Computed values

Mg$_{4}$NiPtIn$_{2}$ (P$\bar{6}$m2, hexagonal) by DFT-r2SCAN → average Bader charge of Mg 1.49 e, average Bader charge of Ni -2.18 e, average Bader charge of Pt -3.03 e, average Bader charge of In -0.37 e
Ag$_{6}$(BO$_{4}$)(SO$_{4}$) (I4$_{1}$/amd, tetragonal) by DFT-r2SCAN → average Bader charge of Ag 0.67 e, average Bader charge of B 2.41 e, average Bader charge of S 4.06 e, average Bader charge of O -1.31 e
C$_{15}$H$_{14}$BrN$_{2}$O$_{3}$V (Pc, monoclinic) by r2SCAN+rVV10 → average Bader charge of N -1.27 e, average Bader charge of H 0.10 e, average Bader charge of V 2.17 e, average Bader charge of C 0.14 e, average Bader charge of O -1.00 e, average Bader charge of Br -0.08 e
Rb$_{2}$K$_{5}$O$_{2}$I$_{3}$ (I4/mmm, tetragonal) by r2SCAN+rVV10 → average Bader charge of Rb 0.79 e, average Bader charge of K 0.78 e, average Bader charge of O -1.52 e, average Bader charge of I -0.82 e
ZrNbTe3 (C2/m) by r2SCAN+rVV10 → average Bader charge of Zr 1.61 e, average Bader charge of Nb 0.95 e, average Bader charge of Te -0.85 e
Ca$_{2}$TiIr$_{4}$Ge$_{3}$ (P$\bar{4}$m2, tetragonal) by DFT-r2SCAN → average Bader charge of Ca 1.43 e, average Bader charge of Ti 1.44 e, average Bader charge of Ir -1.23 e, average Bader charge of Ge 0.21 e
LaCeMn2Sb2O2 (P4mm) by DFT-r2SCAN → average Bader charge of La 2.00 e, average Bader charge of Ce 1.99 e, average Bader charge of Mn 0.63 e, average Bader charge of Sb -1.27 e, average Bader charge of O -1.36 e
Mn$_{13}$FeSi$_{2}$O$_{22}$ (P$\bar{3}$m1, trigonal) by r2SCAN+U → average Bader charge of Mn 1.69 e, average Bader charge of Fe 1.89 e, average Bader charge of Si 3.31 e, average Bader charge of O -1.38 e
Hf$_{2}$Zr$_{3}$P$_{2}$Te$_{4}$ (R$\bar{3}$m, rhombohedral) by r2SCAN+rVV10 → average Bader charge of Hf 1.74 e, average Bader charge of Zr 1.51 e, average Bader charge of P -1.92 e, average Bader charge of Te -1.04 e
KCdAs (P4/nmm, tetragonal) by r2SCAN+rVV10 → average Bader charge of K 0.75 e, average Bader charge of Cd 0.43 e, average Bader charge of As -1.19 e
La3Rh4Ge4 (Immm) by DFT-r2SCAN → average Bader charge of La 1.57 e, average Bader charge of Rh -0.84 e, average Bader charge of Ge -0.34 e
ZrTe$_{5}$ (Cmcm, orthorhombic) by r2SCAN+rVV10 → average Bader charge of Zr 1.69 e, average Bader charge of Te -0.34 e
Zr$_{5}$Mn$_{4}$Fe (P4/mmm, tetragonal) by DFT-r2SCAN → average Bader charge of Zr 0.96 e, average Bader charge of Mn -0.88 e, average Bader charge of Fe -1.29 e
Ca$_{2}$PdPtZn (Imm2, orthorhombic) by DFT-r2SCAN → average Bader charge of Ca 1.36 e, average Bader charge of Pd -1.11 e, average Bader charge of Pt -1.57 e, average Bader charge of Zn -0.04 e
KHCO2 (Cmcm) by DFT-r2SCAN → average Bader charge of K 0.88 e, average Bader charge of H 0.05 e, average Bader charge of C 1.69 e, average Bader charge of O -1.31 e
Nb2RuZn3 (P63/mmc) by DFT-r2SCAN → average Bader charge of Nb 0.87 e, average Bader charge of Ru -1.12 e, average Bader charge of Zn -0.21 e